Computed values

r²SCAN+rVV10 run on a-HfO₂–Al₂O₃ (91.3 mol% HfO₂, 8.7 mol% Al₂O₃) (remark: a learned potential made the glass) finished: harmonic cV at 100 K = 0.117 kJ/(kg K), harmonic cV at 150 K = 0.178 kJ/(kg K), harmonic cV at 200 K = 0.227 kJ/(kg K), harmonic cV at 250 K = 0.264 kJ/(kg K), harmonic cV at 300 K = 0.292 kJ/(kg K), harmonic cV at 400 K = 0.328 kJ/(kg K)
r²SCAN+rVV10 with HSE06 band edges run on 1L-WSSe (S side down) in contact with TiN(110) (remark: this method failed a lab check: a barrier's change between two contacts, against spectra) finished: n-type barrier height = 0.277 eV, p-type barrier height = 1.653 eV
DFT (r2SCAN) run on orthorhombic VMnAlB₂ [Amm2] finished: Vzz at the V nucleus = 2.40 ×10²¹ V/m², V-site field-gradient asymmetry parameter = 0.34, V quadrupolar coupling magnitude = 3.02 MHz, highest ν_NQR(V) = 0.640 MHz, Vzz at the Mn nucleus = 0.42 ×10²¹ V/m², Mn-site field-gradient asymmetry parameter = 0.29
MACE-MPA-0 (machine-learned potential) run on tetragonal Co₆PtPd [P4/mmm], +1.2% uniaxial strain along [110] finished: uniaxial stress (tension positive) = 3.274 GPa
r²SCAN+rVV10 run on monoclinic C₁₀H₈CdN₂O₂S₂ [P2₁/c] finished: RMS atomic displacement (O, a axis, 298 K) = 0.125 angstrom, rms displacement u_rms of O along [010] at T = 298 K = 0.151 angstrom, 298 K rms displacement ⟨u_c²⟩^(1/2) of oxygen atoms = 0.148 angstrom, RMS atomic displacement (S, a axis, 298 K) = 0.141 angstrom, rms displacement u_rms of S along [010] at T = 298 K = 0.151 angstrom, 298 K rms displacement ⟨u_c²⟩^(1/2) of sulfur atoms = 0.144 angstrom
DFT (r2SCAN) run on hexagonal cesium chloride (CsCl) [P6₃/mmc] finished: lattice parameter along the a axis = 4.819 angstrom, c = 8.517 angstrom, ρ_calc = 3.264 g/cc, ⟨dNN⟩ = 3.503 angstrom, mean interatomic distance between chlorine and its 6 nearest neighbouring atoms = 3.503 angstrom; vs expt.: CsCl (CsCl type, Pm-3m): density = 3.988 g/cm³
DFT (r2SCAN) run on tetragonal Sr₃STe₂ [I4/mmm] finished: lowest zone-center optical phonon frequency (negative if imaginary) = 46.23 cm⁻¹, average lattice thermal conductivity at 300 K = 3.270 W m-1 K-1, lattice contribution to the thermal conductivity normal to the c axis at 300 K = 3.879 W m-1 K-1, lattice thermal conductivity (κxx + κyy + κzz)/3 at 300 K with one isotope per element = 3.315 W m-1 K-1
DFT (PBEsol) run on TiPtSi2 [Pmmm], -2% uniaxial strain along [010] finished: electronic density of states near the Fermi level (within about 0.2 eV) = 0.543 states/eV per atom, average Fermi velocity = 4.633 10⁵ m/s, strain energy = 0.862 meV per atom, uniaxial stress (tension positive) = -0.759 GPa
DFT (r2SCAN) run on SrCaF4 [P4/mmm], at 300 K finished: frequency ω at which the normalized cumulative κL reaches 50% = 80 cm⁻¹, frequency ω at which the normalized cumulative κL reaches 90% = 242 cm⁻¹
r²SCAN+U run on triclinic FeV₂O₆ [P1̄] finished: largest on-site spin moment (sphere-integrated) = 3.44 μ_B
r²SCAN+rVV10 run on trigonal Pb₃Yb₂SnTe₆ [P3m1] finished: ρ_calc = 7.80 g/cc, E_coh per atom = 3.57 eV/atom
r²SCAN+rVV10 run on anticotunnite caesium sulfide finished: shear modulus G = 7.1 GPa, modulus of elasticity = 18.8 GPa, Poisson's ratio (μ) = 0.32, ρ_calc = 4.23 g/cc, bulk modulus of elasticity = 16.5 GPa, universal anisotropy factor AU = 0.70; vs expt.: density = 4.15 g/cm³ (pycnometric), bulk modulus = 6.7 GPa
r²SCAN+rVV10 run on K2PbPuBr8 [P2/m] finished: E_f = -1.54 eV/atom
DFT (r2SCAN) run on tetragonal ZrPt₉Al₂ [P4/mmm] finished: CIELAB lightness = 82, a* (CIELAB colour) = -1, b* = -3, colour coordinate C* (CIELAB) = 3
DFT (r2SCAN) run on Ca2AgIn [Pmma] finished: CIELAB lightness = 78, a* (CIELAB colour) = 4, b* = 3, colour coordinate C* (CIELAB) = 5
DFT (r2SCAN) run on tetragonal VFePt₆ [P4/mmm] finished: reflectance at 450 nm = 65 %, reflectance at 550 nm = 65 %, reflectance at 633 nm = 71 %, reflectance at 650 nm = 71 %
r²SCAN + SOC run on monoclinic NiGeS₃ [C2/m] (remark: The undoped crystal's own electrons and holes change the coefficient by 10 μV/K or more up to 10¹⁹ per cm³ at 900 K, and the second set's often at heavier doping and lower temperature too. Those values, of which some even have their sign reversed, hang on the gap, and on giving electrons and holes the same relaxation time. r2SCAN usually makes a gap too narrow) finished: intrinsic conductivity normalised by the relaxation time τ at 600 K = 0.00081 ×10¹⁸ per Ω m s, intrinsic conductivity normalised by the relaxation time τ at 900 K = 0.034 ×10¹⁸ per Ω m s
r²SCAN+rVV10 run on a-ZnO–Ga₂O₃–SnO₂ (49.4 mol% ZnO, 17.6 mol% Ga₂O₃, 32.9 mol% SnO₂) (remark: a learned potential made the glass; this method failed its lab check; its conductivities tend to be low) finished: κAF at 300 K = 0.792 W m-1 K-1, thermal diffusivity at 300 K = 0.307 mm²/s
r²SCAN+rVV10 run on orthorhombic PbHfS₃ [Pnma] finished: E_above_hull = 0.0 meV per atom, E_coh per atom = 5.17 eV/atom, ρ_calc = 6.81 g/cc, spin-orbit-corrected formation energy per atom = -1.321 eV/atom; vs expt.: density = 6.84 g/cm³ (orthorhombic, X-ray density)
r²SCAN+U run on orthorhombic BaMoF₅ [P2₁2₁2₁] finished: DOS effective mass md* of the conduction band = 3.0 m_e, 300 K effective density of conduction-band states NC = 1.3e+20 cm⁻³, energy separation to the next conduction band of the same spin = 0.00 eV, energy offset to the CBM of the other spin channel = 0.04 eV, valence-band hole effective mass = 10 m_e, DOS effective mass m*_DOS (holes) = 9.8 m_e
r²SCAN with HSE06 band edges run on orthorhombic Mg₂VN₃ [Cmc2₁], Mg antisite on the vanadium site finished: triple donor level (2+/3+) below Ec = 2.76 eV
DFT (r2SCAN) run on rhombohedral CaPdPt₂ [R3̄m] finished: mean atoms-in-molecules (AIM) basin volume for Ca = 13.0 Å^3, mean atoms-in-molecules (AIM) basin volume for Pd = 17.9 Å^3, mean atoms-in-molecules (AIM) basin volume for Pt = 21.1 Å^3
DFT (r2SCAN) run on orthorhombic Ba₄Au₃In [Pmm2] finished: resistivity–mean free path product along the worst axis = 87.2 ×10⁻¹⁶ Ω m²
rVV10 run on NbRh2Hg [I4/mmm] finished: electronic density of states near the Fermi level (within about 0.2 eV) = 0.440 states/eV per atom, average Fermi velocity = 5.389 10⁵ m/s
DFT (r2SCAN) run on V6SiAs [Pm-3] finished: volume = 12.9 A^3/atom
DFT (r2SCAN) run on hexagonal La₃NiAlSe₇ [P6₃] finished: largest local moment = 1.36 μ_B, saturation magnetisation μ_0M_s = 0.00 T, energy of the lowest non-ferromagnetic order relative to the ferromagnetic state = -21 meV per magnetic atom
r²SCAN+rVV10 run on triclinic rhenium heptafluoride (ReF₇) [P1̄] finished: Re 5d orbital occupancy per atom = 3.4, mean energy of the filled rhenium 5d states measured from the valence band edge = -5.33 eV, F 2p orbital occupancy per atom = 5.4, mean energy of the filled fluorine 2p states measured from the valence band edge = -2.29 eV
DFT (r2SCAN) run on tetragonal Sc₃Rh₅B₂ [P4/mbm], neutral Rh vacancy, site 2c at 0 0.5 0.5, Rh-rich finished: formation energy before geometry optimization = 2.90 eV, change in total magnetization = 0.0 μ_B
r²SCAN+U and HSE06 run on triclinic Zn₂MnTaO₆ [P1] finished: maximum e33 over all directions = 1.01 C m⁻², maximum d33 over all directions = 7.4 pC/N, maximum piezoelectric strain constant in shear = 12.2 pC/N, magnitude of dh = 1.2 pC/N, longitudinal piezoelectric g constant maximised over direction = 23.4 mV m/N, highest electromechanical coupling constant K² (thickness mode) = 1.3 %
hybrid DFT (HSE06) run on orthorhombic potassium sulphamate (KNH₂SO₃) [Pbcm], (100) facet, K-terminated, with N beneath, from the bulk band edges finished: valence band maximum below the vacuum level = 6.96 eV
DFT (r2SCAN) run on rhombohedral Ba₆PtCuAu₂ [R3] (remark: metallic, and in good metals electrons carry most of the heat) finished: bulk-to-shear modulus ratio = 2.32, longitudinal sound velocity vL = 2.40 km s⁻¹, vt = 1.26 km s⁻¹, vm = 1.40 km s⁻¹, Debye temperature θD = 120 K, κ_min = 0.22 W m-1 K-1
HSE06+D3 run on Nb₄AlC₃ MAX phase finished: E_f = -0.71 eV/atom